compound	symmetry	system	method	result
ZrCu$_9$In$_2$	R$\bar{3}$m	neutral Cu vacancy (VCu) (site 2 of 3), 36 atoms/cell	r²SCAN	density of states within about 0.4 eV of the Fermi level 0.456 states/eV per atom
SrYMg6	Amm2	-	r²SCAN	field gradient Vzz (Sr) -1.77 ×10²¹ V/m²; field gradient's asymmetry (Sr) 0.69; quadrupole coupling size (Sr) 13.0 MHz; highest NQR line (Sr) 2.08 MHz; field gradient Vzz (Y) 3.75 ×10²¹ V/m²; field gradient's asymmetry (Y) 0.49
I-42d CuGaS2(101) on Fm-3m Na2Se(110), fit 2	-	-	r2SCAN+rVV10 with HSE06 band edges	valence offset (film less substrate) 0.740 eV; conduction offset (film less substrate) -0.0239 eV
FeNi3	Pmmn	-	r²SCAN	unscreened plasma energy of free electrons 6.14 eV; least unscreened plasma energy over polarisations 6.07 eV; plasmonic quality −ε1/ε2 at 633 nm 0.15; sunlight absorbed by an opaque piece 33 %; daylight through a 10 nm film 12 %; width of hyperbolic range 0.00 eV
Pd$_8$Cu$_2$Au$_3$	P2/m	-	r²SCAN	mean Bader basin volume (Pd) 15.9 Å³; mean Bader basin volume (Cu) 10.9 Å³; mean Bader basin volume (Au) 17.2 Å³
Ba3Mn2RuO9	R3m	-	r2SCAN+U	theoretical band gap 0.4 eV
RbAmO$_2$(CO$_3$)	P6$_3$/mmc	-	r²SCAN	net magnetic moment 0.0 μB/atom
Sr3SbBO3	P63/mmc	B vacancy	r2SCAN with HSE06 band edges	unpaired electrons (charge 0) 3; unpaired electrons (charge -1) 2; unpaired electrons (charge -2) 1; unpaired electrons (charge -3) 0.00